Computed values

With WC, we obtain for CoPdNiSi6 in P3m1 a density of states N(E) averaged over approximately EF ± 0.2 eV of 0.209 states/eV per atom.